Computed values

orthorhombic Mg14VGa in Amm2; PW91 (remark: other calculations of this phase find no net moment); total spin moment 3.28 μB/formula unit
hexagonal GeNb4S8 in P63/mmc; r2SCAN+rVV10; total magnetization 0.00 μB per formula unit
hexagonal CeHg3 in P63/mmc; DFT-HSE06 (remark: other calculations of this phase find no net moment); magnetic moment per formula unit 1.13 μB
orthorhombic VCoGe in Pnma; DFT-r2SCAN; net magnetic moment 0.00 μB per formula unit
C40 VSi2; DFT-HSE06; total spin moment per formula unit 0.41 μB
BaSr2PdO5 in Immm; DFT-r2SCAN; total spin moment 0.00 μB/formula unit
L12 Fe3Ni; DFT-PBEsol; magnetic moment 5.89 μB per formula unit
monoclinic AgHgS in C2/m; DFT-HSE06; magnetic moment 0.00 μB per formula unit
cubic Er3InO in Pm-3m; DFT-PBEsol (remark: another spin order may be lower); total magnetic moment 7.15 μB/formula unit
triclinic NaTi2V6O13 in P1; DFT-r2SCAN (remark: another spin order may be lower); net moment per formula unit 9.00 μB
tetragonal CsPd4Al2Te2 in I4/mmm; r2SCAN+rVV10; magnetic moment per formula unit 0.00 μB
monoclinic Cs2(NH2)F in Cm; DFT-r2SCAN; total magnetic moment 0.00 μB per formula unit
orthorhombic CdAlSbS in Pmn21; r2SCAN+rVV10; total magnetic moment per formula unit 0.00 μB
tetragonal Co2InSe4 in P-42m; DFT-r2SCAN; magnetic moment per formula unit 0.00 μB
CaCrOF4 in Fdd2; PBE+U (remark: another spin order may be lower); magnetic moment per formula unit 2.00 μB
Sn2MoS2Se4 in P-3m1; r2SCAN+SOC (remark: another spin order may be lower); magnetic moment per formula unit 2.00 μB
tetragonal ScZr2Sb in P42/mmc; DFT-r2SCAN; total spin moment 0.06 μB per formula unit
trigonal Fe3Co2Pd in P-3m1; DFT-PBEsol (remark: another spin order may be lower); total magnetic moment per formula unit 12.14 μB
FeNi6 in R-3; HLE17; magnetic moment 6.26 μB/formula unit
VNi4Zn3 in P4/mmm; DFT-r2SCAN; magnetic moment per formula unit 0.00 μB
Ba3NiTa2O9 in P-3m1; DFT-HSE06 (remark: the magnetic order is undecided); total spin moment 0.00 μB/formula unit
alpha-Ca2SiO4 in P-3m1; DFT-r2SCAN; net magnetic moment 0.00 μB/formula unit
Cu2In6O5Br5 in Immm; DFT-r2SCAN; total spin moment 0.00 μB per formula unit
BaSr3Co4O12 in Pmm2; r2SCAN+U; magnetic moment per formula unit 0.00 μB